- trigonal ordered Si0.5Ge0.5 (P3m1, trigonal): Tersoff (force field) unit-cell volume (12 atoms) 255.3 Å³
- rhombohedral ordered Bi2Te1.5S1.5 (R3m, rhombohedral): HSE06+D3 unit-cell volume (hexagonal axes) 848.1 Å³, number of atoms in the cell 30
- trigonal OSr3Te2 (P-3m1, trigonal): HSE unit-cell volume 178.0 Å³, number of formula units Z 1
- wurtzite-derived BeCN2: HSE unit-cell volume 96.96 Å³, number of atoms in the cell 16
- BeCd2ZnS4 (R3m): GGA-PBEsol unit-cell volume (hexagonal axes, Z = 3) 492.7 Å³
- orthorhombic CdNTi2 (Cmcm, orthorhombic): optB88-vdW unit-cell volume (16 atoms) 230.9 Å³
- tetragonal BiFPbS2 (P4/nmm, tetragonal): optB86b-vdW unit-cell volume (Z = 2) 227.2 Å³
- Mg2Y3Sn (P-3m1): vdW-DF-cx unit-cell volume 156.8 Å³, number of formula units Z 1